Simulation summary

At the BEEF-vdW level, Ni₃Co₂ (#65) shows a conventional cell volume (Z = 2) of 112.2 Å³ and a volume per atom of 11.22 Å³.

According to CHGNet 0.3.0 (machine-learned potential), NaLiCuPS₄ (#82) has a unit cell volume of 324.4 Å³ and a number of formula units Z of 2.

According to PET-OMat-S (machine-learned potential), chalcopyrite cadmium silicon diphosphide has a cell volume (16 atoms) of 346.7 Å³.

According to r2SCAN+rVV10, Sr2CaMgSn2 (P42/nmc) has a cell volume V (12 atoms) of 391.2 Å³ and a volume per atom of 32.60 Å³.

According to r2SCAN meta-GGA, Mg2Ge2Sb3P (C2) has a unit-cell volume of 458.9 Å³ and a number of formula units Z of 2.

According to DFT (PBE), SrTc2O8 (I4/m) has a unit cell volume (Z = 2) of 488.0 Å³.

According to DFT (PBE), LaIrP (#109) has a cell volume V of 249.4 Å³ and a number of formula units Z of 4.

At the PBEsol+U level, Ba₂UCoO₆ (#225) shows a unit cell volume (40 atoms) of 574.5 Å³.

At the PBEsol+D3(BJ) level, MgZnSe₂ (#156) shows a cell volume V (4 atoms) of 96.62 Å³.

At the HSE06 hybrid DFT level, alpha-tungsten monoboride (#141) shows a volume of the conventional unit cell (Z = 8) of 164.3 Å³.

At the DFT-LDA level, elemental silicon-I shows a cell volume (8 atoms) of 159.1 Å³.

According to PET-OMAD-S (machine-learned potential), TaVO₅ (#10) has a unit cell volume (Z = 2) of 222.4 Å³ and a volume per atom of 15.89 Å³.

According to DFT (PBEsol), Na₂PdC₂ (#164) has a unit cell volume (Z = 1) of 89.81 Å³.

According to GFN1-xTB (tight binding), Al3P2As (Pmm2) has a volume of the conventional unit cell of 257.2 Å³ and a number of atoms in the cell of 12.

At the DFT (PBE) level, LaB₂O₄Cl (#2) shows a cell volume V (Z = 2) of 222.7 Å³.

At the optB88-vdW level, AuInTe₂ (#122) shows a unit cell volume (16 atoms) of 556.0 Å³.

According to r2SCAN meta-GGA, GeSi₈C (#8) has a conventional cell volume of 362.3 Å³, a number of atoms in the cell of 20 and a volume per atom of 18.12 Å³.

According to DFT (PBE), Li₂FeO₄ (#122) has a conventional cell volume of 333.2 Å³, a number of atoms in the cell of 28 and a volume per atom of 11.90 Å³.

According to r2SCAN meta-GGA, LaPd (#62) has a conventional cell volume (Z = 4) of 204.2 Å³.

According to LAK, SrRuSn₃ (#107) has a unit cell volume (Z = 2) of 271.4 Å³.

According to PET-OMAD-S (machine-learned potential), Sr₂Lu₂AgAuS₆ (#38) has a conventional cell volume (24 atoms) of 517.7 Å³ and a volume per atom of 21.57 Å³.

According to DFT (PBE), Er₃Ni₂ZnB (#227) has a unit cell volume of 2061 Å³ and a number of formula units Z of 16.

According to DFT (PBEsol), RbNaAg2Se2 (C2/m) has a unit-cell volume of 391.5 Å³ and a number of formula units Z of 2.

According to DFT (PBEsol), Ag₃AuSe₂ (#166) has a cell volume V (hexagonal axes, Z = 3) of 506.5 Å³.

According to optB88-vdW, Pd₃NiGeSi₃ (#6) has a cell volume V of 120.2 Å³ and a number of atoms in the cell of 8.

At the r2SCAN+rVV10 level, Hf2N2Te (P-3m1) shows a volume of the unit cell of 81.00 Å³ and a number of formula units Z of 1.

At the HISS level, Au₅Sn (#155) shows a unit cell volume (hexagonal axes, 18 atoms) of 329.0 Å³.

According to r2SCAN meta-GGA, Ni₂InSn (#59) has a volume of the conventional unit cell of 137.2 Å³, a number of formula units Z of 2 and a volume per atom of 17.15 Å³.

At the rev-vdW-DF2 level, YTe3 (Cmcm) shows a cell volume V (16 atoms) of 479.2 Å³.

According to DFT-LDA, Mg₃V₂O₈ (magnesium orthovanadate) (#64) has a conventional cell volume of 562.5 Å³, a number of atoms in the cell of 52 and a volume per atom of 10.82 Å³.

According to SevenNet-l3i5+D3(BJ) (machine-learned potential), In3AlN4 (Pm) has a unit cell volume of 114.4 Å³, a number of formula units Z of 1 and a volume per atom of 14.30 Å³.

At the r2SCAN meta-GGA level, Au₂GeMoO₆ (#143) shows a cell volume (30 atoms) of 379.2 Å³.